Calculated properties

Au₂Ta(11-21) surface [P6/mmm]
functional: r2SCAN+rVV10
WF: 4.40 eV

GaN, C_N-F_N
functional: DFT (r2SCAN)
metastable ε(-1/0) − Ev: 2.21 eV

AgPdCa [Imma]
functional: DFT (r2SCAN)
real relative permittivity (n² − k²) at 633 nm: -8.2
Im(ε) at 633 nm: 13

WBa₂O₃F₄ [Cc]
functional: DFT (r2SCAN)
remark: signs depend on the cell's orientation
Pockels coefficient r33: 7.08 pm/V
Pockels coefficient r23: 4.52 pm/V
Pockels coefficient r31: -3.56 pm/V
Pockels coefficient r21: -3.13 pm/V
Pockels coefficient r53: -2.00 pm/V
Pockels coefficient r42: 1.94 pm/V

alpha-Ta2C [P-3m1], dilute Se solute
functional: DFT (r2SCAN)
remark: it replaces C; with a chemical potential of -2.09 eV for the replaced atom
solution energy E_sol (elemental solute reference): 2.39 eV

orthorhombic Ga₂Se₃, p-type carriers
functional: r2SCAN + spin-orbit coupling
remark: The undoped crystal's own electrons and holes change the coefficient by 10 μV/K or more up to 10¹⁸ per cm³ at 900 K, and the second set's often at heavier doping and lower temperature too. Those values hang on the gap, and on giving electrons and holes the same relaxation time. r2SCAN usually makes a gap too narrow. HSE06 gives these bands a gap of 1.61 eV
maximum S²σ/τ at 300 K: 10 ×10¹⁰ W/(m K² s)
maximum S²σ/τ at 600 K: 24 ×10¹⁰ W/(m K² s)
maximum S²σ/τ at 900 K: 35 ×10¹⁰ W/(m K² s)

SnTi₃Mn₂O₁₂ [P-42₁m]
functional: r2SCAN+U
volumetric mass density: 5.04 g/cc
signed distance to the hull of all other phases (positive above): 32 meV per atom

Mo(110) on an Al-terminated Ti₂AlN(0001) (211 MAX type) substrate
functional: r2SCAN+rVV10
remark: this method failed its lab check
interface separation energy: 4.65 J/m²
Wad (capped at 2γ_metal): 4.65 J/m²
Young contact angle θY: 68 degrees

ZnRhIrSi [F-43m]
functional: DFT-PBEsol
elastic constant C44: 79.11 GPa
polarization-averaged intraband plasma energy: 5.176 eV
mean ρ0 × λ over crystal directions: 13.61 10⁻¹⁶ Ω m²
isotropic Poisson ratio (VRH): 0.391
longitudinal wave speed cL in a polycrystal: 5.136 km s⁻¹
polycrystalline transverse sound velocity: 2.176 km s⁻¹

ZrNi4Pt [F-43m], (110) surface
functional: DFT (r2SCAN)
specific surface energy: 2.36 J/m²

CdBiS₂Br [C2/m], V_S defect, site multiplicity 4, Wyckoff letter i, coordinates 0.36, 0, 0.95
functional: r2SCAN with HSE06 band edges
remark: further charges may be stable
PL band width W(300 K) for hole capture by the 0 state: 0.46 eV

Ru₂Y₂Ge [C2/c]
functional: DFT (r2SCAN)
ratio of absorption cross-section to particle volume for a small sphere suspended in water at wavelengths of 400 to 700 nm: 12 μm²/μm³
ratio of absorption cross-section to particle volume for a small sphere suspended in water at wavelengths of 700 to 1350 nm: 4.0 μm²/μm³